Calculated properties

1. C8H7O9Tb (P-1): r2SCAN+rVV10 elastic constant (C24) 2.1 GPa, elastic constant (C25) 2.5 GPa, elastic constant (C26) -19.5 GPa, elastic constant (C34) 3.5 GPa, elastic constant (C35) -0.4 GPa, elastic constant (C36) -3.7 GPa
2. Ta2VRu (Fm-3m): r²SCAN elastic constant (C11) 402 GPa, elastic constant (C12) 147 GPa, elastic constant (C44) 85.2 GPa